DFT results

[DFT-r2SCAN] NbAuB (space group No. 63): mean atoms-in-molecules (AIM) basin volume for Nb = 12.5 Å^3, mean atoms-in-molecules (AIM) basin volume for Au = 19.2 Å^3, mean atoms-in-molecules (AIM) basin volume for B = 8.7 Å^3
[DFT-r2SCAN] HfTi4Zn (space group No. 123): mean atoms-in-molecules (AIM) basin volume for Hf = 23.5 Å^3, mean atoms-in-molecules (AIM) basin volume for Ti = 15.6 Å^3, mean atoms-in-molecules (AIM) basin volume for Zn = 19.5 Å^3
[r²SCAN+rVV10] Ba2MgBi3 (space group No. 62): mean atoms-in-molecules (AIM) basin volume for Ba = 30.2 Å^3, mean atoms-in-molecules (AIM) basin volume for Mg = 9.3 Å^3, mean atoms-in-molecules (AIM) basin volume for Bi = 50.0 Å^3
[DFT-r2SCAN] V2CoPd (space group No. 123): mean atoms-in-molecules (AIM) basin volume for V = 10.4 Å^3, mean atoms-in-molecules (AIM) basin volume for Co = 13.8 Å^3, mean atoms-in-molecules (AIM) basin volume for Pd = 17.1 Å^3